* Ge1 Mo1 O4 [C2/m], temperature: 300: Boltzmann equation in the hybrid HSE06 (remark: without scattering by spins) mean lattice thermal conductivity at 300 K by the Boltzmann equation in HSE06 28.85 W/(m K), lattice thermal conductivity in its worst direction at 300 K by the Boltzmann equation in HSE06 24.09 W/(m K), ratio of the best direction's lattice thermal conductivity to the worst's at 300 K by the Boltzmann equation in HSE06 1.32